r²SCAN+rVV10 predicts that DyVO4 (I41/amd) has a formation enthalpy of -3.36 eV atom⁻¹.